Calculated properties

- CoRh6Au [P4/mmm]: PET-OMat-S (machine-learned potential) (remark: not the ground state) conventional cell volume 113.6 Å³, number of atoms in the cell 8
- Li2V4O11 [P-1]: r²SCAN+U+rVV10 conventional cell volume (Z = 2) 523.9 Å³
- Bi₂Rh [#205]: r2SCAN conventional cell volume (12 atoms) 296.4 Å³
- AuNi₈Sc₃ [#160]: r2SCAN conventional cell volume (hexagonal axes) 473.4 Å³, number of formula units Z 3
- ZnCa [#63]: r²SCAN+rVV10 conventional cell volume 206.0 Å³, number of atoms in the cell 8
- monoclinic SiAs: r²SCAN+D3(BJ)+SOC conventional cell volume (Z = 12) 543.6 Å³
- InNi₂Sb [#123]: PET-OMat-S (machine-learned potential) conventional cell volume 65.25 Å³, number of atoms in the cell 4
- PtRuGe₂Si₂ [#166]: SevenNet-l3i5 (machine-learned potential) conventional cell volume (hexagonal axes, 18 atoms) 296.8 Å³
- Ti₂₄Au₉N₁₆ [#8]: r2SCAN conventional cell volume 1201 Å³, number of atoms in the cell 98, volume per atom 12.26 Å³
- V₅Ge [#65]: PET-OMat-S (machine-learned potential) conventional cell volume (12 atoms) 162.6 Å³
- TaRbI₆ [#12]: PET-OMat-S+D3(BJ) (machine-learned potential) conventional cell volume (16 atoms) 662.9 Å³
- SnInCaH [#156]: HSE06 conventional cell volume (Z = 1) 92.45 Å³
- Al₂C₃ [#12]: PBEsol (remark: doubtful: it relaxed to a cell whose proportions differ from the given one's by over 8%) conventional cell volume 91.50 Å³, number of atoms in the cell 10
- AlBN₂ [#156]: PBEsol conventional cell volume 32.84 Å³, number of formula units Z 1
- GaInN₂ [#123]: PET-MAD-S 1.6 (machine-learned potential) conventional cell volume 44.36 Å³, number of formula units Z 1
- HgCdSb₄S₈ [#12]: r²SCAN+D3(BJ) conventional cell volume (28 atoms) 686.8 Å³, volume per atom 24.53 Å³
- Hf₃C₂Te₂ [#166]: r²SCAN+D4 conventional cell volume (hexagonal axes, Z = 3) 392.9 Å³
- zinc-blende SiSn: PBE conventional cell volume 223.5 Å³, number of formula units Z 4, volume per atom 27.93 Å³
- TaHgS₂ [#187]: LDA conventional cell volume (4 atoms) 78.88 Å³, volume per atom 19.72 Å³
- Al₆Yb₂SrBa₆O₁₈ [#58]: r2SCAN conventional cell volume (Z = 2) 1051 Å³, volume per atom 15.92 Å³
- AlB2-type TiB₂: LAK conventional cell volume 25.99 Å³, number of atoms in the cell 3
- rock-salt HfC: optB86b-vdW conventional cell volume (8 atoms) 99.52 Å³
- rock-salt YSe [Fm-3m]: LAK conventional cell volume 198.2 Å³, number of formula units Z 4
- cotunnite-type SrH₂ [#62]: SCAN conventional cell volume (Z = 4) 174.5 Å³